[r2SCAN+rVV10 shifted to the HSE06 gap] Tl4Y3PuSe8 (No. 166): refractive index extrapolated to infinite wavelength = 2.61, electronic contribution to the dielectric constant = 6.79, n at 589 nm = 2.80, birefringence in the long-wavelength limit = 0.047, birefringence Δn at 589 nm = 0.042, direct absorption onset at α = 1 μm⁻¹ = 2.75 eV
[r2SCAN+U shifted to the HSE06 gap] Ba2TiTaO6 (No. 71): refractive index extrapolated to infinite wavelength = 2.24, electronic contribution to the dielectric constant = 5.02, n at 589 nm = 2.50, birefringence in the long-wavelength limit = 0.050, birefringence Δn at 589 nm = 0.144, direct absorption onset at α = 1 μm⁻¹ = 1.90 eV